1. MgZnSSe in P3m1, at 6 GPa: GGA-PBEsol lattice constant a 3.852 Å, lattice constant c 6.428 Å, density 4.034 g/cm³, mean distance to the nearest neighbour 2.350 Å, shortest distance from Se to its first shell of neighbours 2.380 Å, longest distance from Se to its first shell of neighbours 2.441 Å
2. GeTiO3 in R-3, 2D sheet, 2 layers: LDA cleavage energy 0.3 J/m2
3. Ni6MgNa2O14 in C2: r2SCAN+rVV10 volume 10 Å³/atom
4. ZnBeCaAs2 in P3m1: r2SCAN+rVV10 volume 19 Å³/atom
5. Mg3SbN in Pm-3m: r2SCAN+rVV10 highest vibration at Γ, without the longitudinal shift 465 cm⁻¹, frequency of the strongest infrared line 465 cm⁻¹, share of the strongest infrared line in the strength of all 56 %, strength of the strongest infrared line 2874 km/mol per formula unit, strength per volume of all the infrared lines 62.76 km/mol per Å³
6. TaVC in Pca21: r²SCAN formation energy -0.6 eV/atom
7. Al2NiSc in Cmcm: r²SCAN volume 16 Å³/atom
8. AlRu2Ta3 in P4/mmm: r²SCAN elastic constant C33 274.1 GPa, elastic constant C44 86.96 GPa, Drude plasma energy (mean over directions) 3.898 eV, Drude plasma energy (in the basal plane) 4.558 eV, Drude plasma energy (along c) 2.007 eV, resistivity times mean free path, ρλ (mean over directions) 14.40 10⁻¹⁶ Ω m²